Li on Ca's site in CaGa2O4 (Pna21) (site 4a at 0.18 0.49 0.05, in the growth that favours it most) was studied in r²SCAN with HSE06 band edges, where its formation energy (EF = Eg/2) equals 1.55 eV.
amorphous Ga2O3-In2O3 (molar ratio 95:5) was studied in r²SCAN+rVV10 (remark: a learned potential made the glass; this method failed its lab check; its conductivities tend to be low), where its diffuson thermal conductivity (Allen-Feldman) at 300 K equals 0.893 W/(m K) and its thermal diffusivity D at T = 300 K equals 0.346 mm²/s.
Within r²SCAN+rVV10 with HSE06 band edges, an oxygen-on-sulfur substitution in stibnite (Sb2S3) (4c position, (x, y, z) = (0.2, 0.25, 0.31), growth chemical potentials minimizing the defect's E_form) (remark: further charges may be stable) is found to have a defect formation energy ΔHD,q (q = +4, EF = EV) of -0.36 eV, a defect formation energy ΔHD,q (q = +2, EF = EV) of 0.79 eV, a defect formation energy ΔHD,q (q = 0, EF = EV) of 0.54 eV, a defect formation energy ΔHD,q (q = -1, EF = EV) of 2.52 eV and a defect formation energy ΔHD,q (q = -2, EF = EV) of 3.72 eV.
the interface of Al0.4375Ga0.5625As with AlAs (substrate: GaAs(001)) was studied in HSE06 with spin–orbit coupling, where its conduction band offset Ec(AlAs) − Ec(Al0.4375Ga0.5625As) equals -0.279 eV, its valence band offset Ev(Al0.4375Ga0.5625As) − Ev(AlAs) equals 0.335 eV, its computed band gap Eg of Al0.4375Ga0.5625As equals 1.92 eV and its computed band gap Eg of AlAs equals 1.97 eV.
Within DFT (r2SCAN), orthorhombic ordered W0.5Mo0.5B (No. 38) is found to have a Re εr at 633 nm wavelength of -11 and an Im(ε) at 633 nm of 22.
Within DFT (r2SCAN), Ca4Ag3 (R-3m) is found to have a ρλ product along the least favorable axis of 18.8 ×10⁻¹⁶ Ω m².
Within r²SCAN+rVV10 with HSE06 band edges, sulfur on the selenium site in monoclinic ordered SrSe0.2S0.8 (No. 12) (in the growth limit that most favours this defect) is found to have a defect formation energy ΔHD,q (q = +1, EF = EV) of -0.03 eV and a defect formation energy ΔHD,q (q = 0, EF = EV) of -0.03 eV.
orthorhombic Tl3GaBr6 (No. 36) was studied in r²SCAN+rVV10, where its Vzz(Ga) equals 1.97 ×10²¹ V/m², its electric field gradient asymmetry η at the gallium nucleus equals 0.53, its absolute value of the nuclear quadrupole coupling constant of gallium equals 8.13 MHz and its position of the highest-frequency peak in the gallium NQR spectrum equals 4.25 MHz.